Computed values

Crystal	Symmetry	Case	Functional	Sommerfeld coefficient γ [mJ/(mol K²)]
Y2NiP	Amm2	-	PBEsol+DMFT	7.444
Cr2Ta2C3	C2/m	-	PBEsol+DMFT	9.695
Y2Co3Ru3Ni4	P6/mmm	1 + 1 superlattice	PBEsol+DMFT	92.17
VCr2CoRh4	I4/mmm	at 6 GPa	PBEsol+DMFT	57.648